Q: What does SevenNet-0 (machine-learned potential) give for Sc₃N₂ (R3̄m, #166)?
A: The frequency of the lowest Γ-point optical mode (negative values denote imaginary frequencies) is 89.56 cm⁻¹.